DFT (r2SCAN) run on MgCd₆ZnSe₈ (I-4m2, No. 119), neutral cadmium monovacancy, supercell size: 32 atoms, reference: pure elements (remark: doubtful) finished: formation enthalpy = 3.81 eV